DFT results

[r2SCAN meta-GGA] RhB [P-6m2, #187]: cell volume V = 20.76 Å³, number of atoms in the cell = 2
[r2SCAN meta-GGA] Li4Pu3ZrSe8 [R-3m, #166]: volume of the unit cell (hexagonal axes) = 1125 Å³, number of atoms in the cell = 48, volume per atom = 23.44 Å³